Simulation summary

## BFe in Pnma, #62
GGA-PBE results
magnetic moment: 1.15 μB/formula unit

## Sr2La2Fe4O11 in Amm2
r²SCAN results
total spin moment: 0.00 μB/formula unit

## ScMnPb in P4/nmm
LDA results
remark: another spin order may be lower
net moment: 2.10 μB/formula unit

## DyPdZn in P-62m, #189
r²SCAN results
remark: 4f moments left out
total magnetic moment: 0.00 μB per formula unit

## AlCl6KPd in P21/m, #11
r2SCAN+rVV10 results
net moment per formula unit: 0.00 μB

## O2Po in Pa-3, #205
r²SCAN results
magnetic moment: 0.00 μB per formula unit

## Ba2ClP7 in P21/m, #11
r2SCAN+rVV10 results
net moment per formula unit: 0.00 μB

## GdPt3 in Pm-3m, #221
r²SCAN results
remark: other calculations of this phase find no net moment
magnetic moment: 7.03 μB/formula unit

## monoclinic BiLaOS2
r²SCAN results
magnetic moment per formula unit: 0.00 μB

## Ca5OSn3 in I4/mcm, #140
r²SCAN results
remark: the magnetic order is undecided
magnetic moment per formula unit: 0.42 μB

## DyO6V2 in P-31m, #162
PBEsol+SOC results
remark: another spin order may be lower
net moment: 3.92 μB/formula unit

## Au4In6Rb in P-6m2, #187
r²SCAN results
magnetic moment: 0.00 μB/formula unit